Simulation summary

We ran HSE06 on aluminum incorporated on the zirconium sublattice (Al_Zr) in monoclinic zirconia (P2_1/c) (remark: further charges may be stable) and found that its double donor level (+2/+1) above Ev is 0.69 eV, its double donor level (+2/+1) below Ec is 4.52 eV, its transition level (+1/-1) above Ev is 0.92 eV and its transition level (+1/-1) below Ec is 4.28 eV.